DFT results

At the r²SCAN+rVV10 level, KHfH2Cl8 (No. 2) shows an E_coh (SOC) of 3.31 eV atom⁻¹.
At the r²SCAN level, Ca2PtO4 (Imma) shows an E_coh (SOC) of 5.09 eV atom⁻¹.